Calculated properties

Q: What does r2SCAN give for Cs2 F6 Th1 (space group P-3m1)?
A: The net spin moment is 0.00 μ_B/atom.